* Ca2Hg5In (Amm2): r2SCAN+rVV10 conventional cell volume 385.1 Å³, number of atoms in the cell 16